Simulation summary

Compound & Space group & Functional & Remark & Result \\
\hline
LaNiGeN & P4/nmm & r²SCAN & the magnetic order is undecided & net moment 0.00 μB/formula unit \\
hafnium ruthenium silicide (HfRu$_{8}$Si$_{7}$) & Pm$\bar{3}$m & revTPSS & - & magnetic moment 0.00 μB/formula unit \\
indium hafnium sulfide (In$_{2}$HfS$_{3}$) & P2$_{1}$/m & r2SCAN+rVV10 & - & magnetic moment per formula unit 0.00 μB \\
potassium zirconium selenide (KZr$_{5}$Se$_{6}$) & P$\bar{6}$m2 & GGA-PBEsol & - & total spin moment per formula unit 0.00 μB \\
sodium scandium aluminum fluoride (Na$_{3}$ScAl$_{2}$F$_{12}$) & C2 & r²SCAN & - & net moment 0.00 μB per formula unit \\
ScMnAsO & P4/nmm & r2SCAN+rVV10 & - & magnetic moment per formula unit 0.00 μB \\
titanium manganese tin antimonide (TiMnSnSb) & P3m1 & r2SCAN+rVV10 & - & net moment per formula unit 3.9 μB \\
BaO2 & P63/mmc & r²SCAN & - & net magnetic moment 0.00 μB per formula unit \\